First-principles data

[GFN1-xTB (tight binding)] Pb3CdSe2Te2 (space group R-3m, rhombohedral), under biaxial strain of +1.5% in the (11-20) plane: E_strained − E_unstrained = 3.579 meV per atom, ⟨σ_∥⟩ (tension positive) = 1.340 GPa
[SevenNet-l3i5 (machine-learned potential)] GaAlB3N5 (space group R3m, rhombohedral), (0001)-plane biaxial strain: +1.5%, cell clamped out of plane: E_strained − E_unstrained = 7.039 meV per atom, ⟨σ_∥⟩ (tension positive) = 9.108 GPa